Computed values

Calculations on Cu2InCrO4 [P-3m1] (at 300 K) with r2SCAN+U yield a lattice thermal conductivity within one 100 nm grain (a) of 13 W/(m K), a lattice thermal conductivity within one 100 nm grain (b) of 13 W/(m K) and a lattice thermal conductivity within one 100 nm grain (c) of 15 W/(m K).
Calculations on LaPd2Sn2 [C2/m] with PBEsol yield a formation energy of -0.82 eV/atom.
With r2SCAN+rVV10, we obtain for MnInAlSe4 [I-4] a nearest neighbours (Al–Se) of 2.40 Å, a nearest neighbours (Mn–Se) of 2.53 Å and a nearest neighbours (In–Se) of 2.60 Å.
With r2SCAN, we obtain for Mg3HfO5 [C2/m] a density of 5.52 g/cm³, an energy above competing phases of 110 meV/atom and a cohesive energy of 5.99 eV/atom.
With r2SCAN+rVV10, we obtain for the 121Sb nuclear gamma resonance (NGR) spectrum of Ca2Au2Sb [Immm] an isomer shift against InSb (Sb) of 0.11 mm/s, a quadrupole coupling (Sb) of 7.89 mm/s, a field gradient Vzz (Sb) of -18.0 ×10²¹ V/m² and a field gradient's asymmetry (Sb) of 0.73.
With PET-OMat-S (machine-learned potential), we obtain for IrRu3Ge4 [R3] a shear modulus (Hill average) of 53.69 GPa, a Young's modulus (Hill average) of 144.8 GPa, an elastic constant C11 of 250.4 GPa, an elastic constant C12 of 120.0 GPa, an elastic constant C13 of 103.3 GPa and an elastic constant C33 of 282.2 GPa.
With r2SCAN+rVV10, we obtain for AgAuRu2Se5 [P21/c] a density of 8.70 g/cm³, an energy above competing phases of 53 meV/atom, a cohesive energy of 4.11 eV/atom and a states at Fermi level of 0.18 per eV per atom.
Calculations on a-Te73Ag13P9Se5 with r2SCAN+rVV10 (remark: a learned potential made the glass; this method failed its lab check; its conductivities tend to be low) yield a Allen-Feldman thermal conductivity (600 K) of 0.160 W/(m K).
With r2SCAN, we obtain for LaMg2In2 [I4/mmm] a volume of 26.6 Å³/atom.
Calculations on a film of ThIr5(10-10) on Bi2O2Se(112) with r2SCAN+rVV10 yield a shortest distance across of 2.06 Å.
With r2SCAN, we obtain for HfCd [P4/nmm] an absorption of a small sphere in water (400 to 700 nm) of 12 μm²/μm³ and an absorption of a small sphere in water (700 to 1350 nm) of 4.9 μm²/μm³.
Calculations on a neutral O vacancy (VO) in CoAs2O6 [P-31m] (O-rich) with r2SCAN+U yield a change of net moment of 0.0 μB.
Calculations on Co3Ga2Al [P4/mmm] with r2SCAN yield a mean Bader basin volume (Co) of 13.8 Å³, a mean Bader basin volume (Ga) of 11.4 Å³ and a mean Bader basin volume (Al) of 5.1 Å³.
With r2SCAN, we obtain for Fe6NiGe [C2/m] an elastic constant (C44) of 55.7 GPa, an elastic constant (C55) of 43.3 GPa, an elastic constant (C66) of 82.4 GPa, an elastic constant (C15) of 49.1 GPa, an elastic constant (C25) of -41.0 GPa and an elastic constant (C35) of -11.8 GPa.
Calculations on PbB2O3F2 [P31m] (at 300 K) with r2SCAN yield a median speed (heat carriers along the worst direction) of 2.2 km/s and a median lifetime (heat carriers along the worst direction) of 50 ps.
With r2SCAN+rVV10, we obtain for ZnMnGa4Se8 [P-4] an electrons per atom (filled shells, Zn 3d) of 10, a band centre from the valence band top (filled shells, Zn 3d) of -6.44 eV, an electrons per atom (filled shells, Mn 3d) of 5.3, a band centre from the valence band top (filled shells, Mn 3d) of -2.51 eV, an electrons per atom (filled shells, Ga 4s) of 1.0 and a band centre from the valence band top (filled shells, Ga 4s) of -7.14 eV.